crystal; space group; system; theory; result
BeSe; P42/mnm, tetragonal; conduction electrons; HSE06 + spin-orbit coupling; "highest power factor over relaxation time (with a coefficient of at least 100 microvolt per K, 600 K) 15 ×10¹⁰ W/(m K² s); highest power factor over relaxation time (with a coefficient of at least 100 microvolt per K, 900 K) 37 ×10¹⁰ W/(m K² s)"
Ge3Sb2O9; P63/m, hexagonal; p-type carriers; r2SCAN + spin-orbit coupling; "highest power factor over relaxation time (300 K) 5.3 ×10¹⁰ W/(m K² s); highest power factor over relaxation time (600 K) 14 ×10¹⁰ W/(m K² s); highest power factor over relaxation time (900 K) 21 ×10¹⁰ W/(m K² s)"
PbGe4O9; C2, monoclinic; conduction electrons; HSE06 + spin-orbit coupling; "highest power factor over relaxation time (300 K) 9.5 ×10¹⁰ W/(m K² s); highest power factor over relaxation time (600 K) 19 ×10¹⁰ W/(m K² s); highest power factor over relaxation time (900 K) 22 ×10¹⁰ W/(m K² s)"
Al2CuAsSe2; I-4m2, tetragonal; conduction electrons; HSE06 + spin-orbit coupling; "highest power factor over relaxation time (300 K) 3.9 ×10¹⁰ W/(m K² s); highest power factor over relaxation time (600 K) 15 ×10¹⁰ W/(m K² s); highest power factor over relaxation time (900 K) 35 ×10¹⁰ W/(m K² s)"